Crystal  Space group  System  Functional  Remark  Formation energy (E_F = E_g/2) [eV]
AgCuCdGeSe4  I-4  Ag-site Sr, in the growth limit that most favours this defect  r²SCAN+rVV10 with HSE06 band edges  further charges may be stable  1.55
Cu2HgSiTe3Se  Cm  Si-site Al, in the growth limit that most favours this defect  r²SCAN+rVV10 with HSE06 band edges  -  0.38
phenacite-type germanium nitride  -  Ge-site Ga, in equilibrium with the competing phases the host would decompose into  r²SCAN with HSE06 band edges  further charges may be stable  0.96
SrZnO2 (strontium zinc oxide)  Pnma  vacancy on the Sr sublattice, in the growth limit that most favours this defect  r²SCAN with HSE06 band edges  -  1.35
Ge3SeS2  P21/m  Ge-site As, crystallographic site 2e at (0.34, 0.25, 0.83), synthesis conditions most favoring the defect  r²SCAN+rVV10 with HSE06 band edges  further charges may be stable  0.91
Sr3Al2As4  C2/c  As on the Al site, in the growth limit that most favours this defect  r²SCAN+rVV10 with HSE06 band edges  -  1.13
Ca5(BO3)3F  Cm  Ca-site La, Wyckoff position 4b at (0.23, 0.18, 0.64), most favourable chemical potential limit for the defect  r²SCAN with HSE06 band edges  further charges may be stable  -0.60
PtGeSe  Pca21  Se-site S, in the growth limit that most favours this defect  r²SCAN with HSE06 band edges  -  0.15
alpha-P3N5  C2/c  C on N's site, site 8f at 0.14 0.36 0.9, in equilibrium with the phases into which the crystal would decompose  r²SCAN with HSE06 band edges  -  1.10
ZnPtF6  R-3  F-site O, in the growth limit that most favours this defect  r²SCAN with HSE06 band edges  -  1.62
MgCdGe2As4  I-4  Sb on Ge's site, site 2d at 0 0.5 0.75, in the growth that favours it most  r²SCAN+rVV10 with HSE06 band edges  -  0.73
PtSnSe  Pca21  Sb on Se's site, in the growth that favours it most  r²SCAN with HSE06 band edges  -  0.79
O3-NaRhO2  R-3m  O-site F, in the growth limit that most favours this defect  r²SCAN with HSE06 band edges  -  2.13
Sm2Ti2O5S2  I4/mmm  Ti on the Sm site, in the growth limit that most favours this defect  r²SCAN with HSE06 band edges  further charges may be stable  0.76
Sr2LaGaO5  Fmmm  Ga vacancy, in the growth that favours it most  r²SCAN with HSE06 band edges  further charges may be stable  -0.05
Y6SeO12  R-3  O-site F, at (0.03, 0.23, 0.4), Wyckoff 18f, μ_i from equilibrium with the crystal's decomposition phases  r²SCAN with HSE06 band edges  further charges may be stable  0.53